Calculated properties

SevenNet-0 (machine-learned potential) predicts that Ca₂GdIr (Cmcm) has a cell volume of 476.5 Å³ and a number of atoms in the cell of 16. HSE06 predicts that HgAl₄As₄S (R3m) has a cell volume (hexagonal axes) of 702.1 Å³ and a number of atoms in the cell of 30.